First-principles data

compound  space group  functional  result
MgRu2O8  P1  r2SCAN+rVV10  dE_g/dP -18.9 meV/GPa; calculated V(dE_g/dV) 0.23 eV; calculated V(∂E_g^dir/∂V) -0.57 eV; logarithmic volume derivative of the magnetic moment -0.01; bulk modulus 12.2 GPa
Eu2PdH4  Pnma  r2SCAN meta-GGA  dE_g/dP -2.8 meV/GPa; calculated V(dE_g/dV) 0.15 eV; calculated V(∂E_g^dir/∂V) 0.22 eV; logarithmic volume derivative of the magnetic moment 0.01; bulk modulus 54.8 GPa
Ga4SnSb2Te  I-42m  r2SCAN+rVV10  dE_g/dP 134 meV/GPa; calculated V(dE_g/dV) -6.85 eV; calculated V(∂E_g^dir/∂V) -6.85 eV; bulk modulus 51.1 GPa
VCrGa  I4mm  r2SCAN meta-GGA  dE_g/dP 13.8 meV/GPa; calculated V(dE_g/dV) -1.68 eV; calculated V(∂E_g^dir/∂V) 2.39 eV; logarithmic volume derivative of the magnetic moment 1.89; bulk modulus 121 GPa
KSn3As3  Pnma  r2SCAN+rVV10  dE_g/dP -169 meV/GPa; calculated V(dE_g/dV) 3.49 eV; calculated V(∂E_g^dir/∂V) 2.42 eV; bulk modulus 20.7 GPa
C4H12F2Ga2N2O8P2  P-1  r2SCAN+rVV10  dE_g/dP 119 meV/GPa; calculated V(dE_g/dV) -5.32 eV; calculated V(∂E_g^dir/∂V) -5.32 eV; bulk modulus 44.6 GPa
Ba3MoO6  R-3  r2SCAN meta-GGA  dE_g/dP 15.6 meV/GPa; calculated V(dE_g/dV) -1.35 eV; calculated V(∂E_g^dir/∂V) -1.53 eV; bulk modulus 86.7 GPa
FeGa2S4  P-3m1  r2SCAN+rVV10  dE_g/dP -9.0 meV/GPa; calculated V(dE_g/dV) 0.36 eV; calculated V(∂E_g^dir/∂V) 0.11 eV; logarithmic volume derivative of the magnetic moment 0.05; bulk modulus 39.5 GPa
Y2CrS4  Pca21  r2SCAN meta-GGA  dE_g/dP -76.2 meV/GPa; calculated V(dE_g/dV) 5.73 eV; calculated V(∂E_g^dir/∂V) 5.73 eV; logarithmic volume derivative of the magnetic moment 0.21; bulk modulus 75.1 GPa
K2PdH4  I4/mmm  r2SCAN meta-GGA  dE_g/dP 48.4 meV/GPa; calculated V(dE_g/dV) -0.79 eV; calculated V(∂E_g^dir/∂V) -0.80 eV; bulk modulus 16.2 GPa
K2ZnSiTe4  I-42m  r2SCAN+rVV10  dE_g/dP -87.7 meV/GPa; calculated V(dE_g/dV) 2.02 eV; calculated V(∂E_g^dir/∂V) 1.35 eV; bulk modulus 23.1 GPa
CaZrSiO5  C2/c  r2SCAN meta-GGA  dE_g/dP 7.0 meV/GPa; calculated V(dE_g/dV) -0.75 eV; calculated V(∂E_g^dir/∂V) -1.12 eV; bulk modulus 107 GPa